LAK gives NiAs-type PtSb in P6₃/mmc, No. 194 a unit cell volume (Z = 2) of 87.55 Å³.